DFT results

| Formula | Space group | System | Method | Result |
|---|---|---|---|---|
| Mg₂HgCdS₄ | I4̄2m | (102) surface | r2SCAN meta-GGA | surface energy per unit area 0.51 J/m² |
| PbLuAuS₃ | Cmcm | - | r2SCAN meta-GGA | E above hull 28 meV per atom; cohesion energy 4.44 eV atom⁻¹; theoretical density 7.64 g/cm3; formation energy with SOC -1.153 eV atom⁻¹ |
| BaIn2Ge2 | P-3m1 | - | r2SCAN meta-GGA | V/N 28.5 Å^3/atom |
| Sc₂Ti₃TaN₆ | C2/m | - | r2SCAN meta-GGA | number of electrons in occupied 3d states per Sc atom 1.6; band center ε_3d − E_F of occupied Sc states -4.53 eV; number of electrons in occupied 3d states per Ti atom 2.4; band center ε_3d − E_F of occupied Ti states -3.86 eV; number of electrons in occupied 5d states per Ta atom 3.1; band center ε_5d − E_F of occupied Ta states -4.78 eV |